DFT (r2SCAN) predicts that K2SbF6 [P42/mnm, #136] has a number of 2p electrons per fluorine atom in filled states of 5.6 and a band center ε_2p − E_VBM of occupied F states of -5.29 eV. DFT (r2SCAN) predicts that La2Sc2Ge2O [I4/mmm, #139] has a number of 5d electrons per lanthanum atom in filled states of 2.1, a barycentre of the filled part of the La 5d band referenced to the Fermi energy of -2.01 eV, a number of 4f electrons per lanthanum atom in filled states of 0.1, a barycentre of the filled part of the La 4f band referenced to the Fermi energy of -1.51 eV, a number of 3d electrons per scandium atom in filled states of 1.6 and a barycentre of the filled part of the Sc 3d band referenced to the Fermi energy of -2.91 eV. DFT (r2SCAN) predicts that Fe7Ni3 [C2/m, #12] has a number of 3d electrons per iron atom in filled states of 6.7, a barycentre of the filled part of the Fe 3d band referenced to the Fermi energy of -2.90 eV, a number of 3d electrons per nickel atom in filled states of 8.8 and a barycentre of the filled part of the Ni 3d band referenced to the Fermi energy of -2.71 eV. DFT (r2SCAN) gives Lu5Tl3 [P63/mcm, #193] a number of 5d electrons per lutetium atom in filled states of 1.9, a barycentre of the filled part of the Lu 5d band referenced to the Fermi energy of -1.67 eV, a number of 4f electrons per lutetium atom in filled states of 14, a barycentre of the filled part of the Lu 4f band referenced to the Fermi energy of -5.22 eV, a number of 6s electrons per thallium atom in filled states of 1.2 and a barycentre of the filled part of the Tl 6s band referenced to the Fermi energy of -6.94 eV. DFT (r2SCAN) gives Rb2Cr2NpS6 [C2/m, #12] a number of 4p electrons per rubidium atom in filled states of 6.0, a band center ε_4p − E_VBM of occupied Rb states of -11.23 eV, a number of 3d electrons per chromium atom in filled states of 4.6, a band center ε_3d − E_VBM of occupied Cr states of -2.06 eV, a number of 6d electrons per neptunium atom in filled states of 2.3 and a number of 5f electrons per neptunium atom in filled states of 4.0. r2SCAN+U gives ZnNi7Fe16O32 [P1, #1] a number of 2p electrons per oxygen atom in filled states of 5.2 and a band center ε_2p − E_VBM of occupied O states of -3.45 eV. DFT (r2SCAN) gives GdY3V4O16 [C222, #21] a number of 5d electrons per gadolinium atom in filled states of 1.1, a band center ε_5d − E_VBM of occupied Gd states of -2.56 eV, a number of 4f electrons per gadolinium atom in filled states of 7.1, a band center ε_4f − E_VBM of occupied Gd states of -1.85 eV, a number of 4d electrons per yttrium atom in filled states of 1.1 and a band center ε_4d − E_VBM of occupied Y states of -2.55 eV. r2SCAN+rVV10 predicts that NiCo3Te8 [R-3m, #166] has a number of 5p electrons per tellurium atom in filled states of 4.2 and a barycentre of the filled part of the Te 5p band referenced to the Fermi energy of -3.27 eV.